Calculated properties

Task: estimate the DFT-r2SCAN result for trigonal Ti3Nb2Mn6Sn (space group P-3m1).
Answer: volume of the conventional unit cell (12 atoms) 187.2 Å³

Task: estimate the rVV10 result for monoclinic Sn2Ge2S2TeSe (space group Pm).
Answer: conventional cell volume 214.9 Å³ and number of formula units Z 1

Task: estimate the SevenNet-0 (machine-learned potential) result for delta′-NbN (space group P63/mmc).
Answer: unit cell volume 44.49 Å³, number of formula units Z 2 and volume per atom 11.12 Å³

Task: estimate the DFT-PBE result for monoclinic CsHSeO4 (caesium hydrogen selenate) (space group P2_1/c).
Answer: cell volume V (28 atoms) 546.8 Å³

Q: What does DFT-r2SCAN give for tetragonal Ba4Mg5La (space group P4/mmm)?
A: The conventional cell volume (10 atoms) is 396.4 Å³.

Task: estimate the rev-vdW-DF2 result for cubic PtAs2 (platinum diarsenide) (space group Pa-3).
Answer: unit-cell volume (Z = 4) 223.6 Å³

Q: What does DFT-PBEsol give for Sc2InGaO6 (space group R3)?
A: The conventional cell volume (hexagonal axes) is 341.5 Å³, the number of formula units Z is 3 and the volume per atom is 11.38 Å³.

Q: What does DFT-PBEsol give for hexagonal diamond silicon?
A: The cell volume V (4 atoms) is 80.12 Å³ and the volume per atom is 20.03 Å³.

Q: What does DFT-PBEsol give for tetragonal Ba2NbSnO6 (space group P4/mmm)?
A: The unit-cell volume is 144.6 Å³ and the number of formula units Z is 1.

Q: What does DFT-r2SCAN give for monoclinic WMoN2 (space group Cm)?
A: The conventional cell volume is 323.0 Å³, the number of atoms in the cell is 32 and the volume per atom is 10.09 Å³.

Q: What does SevenNet-0 (machine-learned potential) give for In3Ga2P3Sb2 (space group Imm2)?
A: The unit cell volume (20 atoms) is 550.3 Å³.

Q: What does DFT-PBEsol give for monoclinic HgZn4S2Te3 (space group Cm)?
A: The cell volume V (20 atoms) is 506.9 Å³.

Q: What does DFT-r2SCAN give for NbAg (space group Pmma)?
A: The unit-cell volume is 69.43 Å³ and the number of formula units Z is 2.

Task: estimate the PET-OMat-S+D3(BJ) (machine-learned potential) result for monoclinic Cd2As3P (space group C2).
Answer: cell volume V 289.0 Å³, number of atoms in the cell 12 and volume per atom 24.08 Å³

Q: What does rev-vdW-DF2 give for monoclinic NiPS3 (nickel thiophosphate) (space group C2/m)?
A: The volume of the conventional unit cell is 362.3 Å³ and the number of atoms in the cell is 20.

Q: What does DFT-r2SCAN give for tetragonal Sc2IrRuCo4C2 (space group I4/mmm)?
A: The unit cell volume (Z = 2) is 243.0 Å³.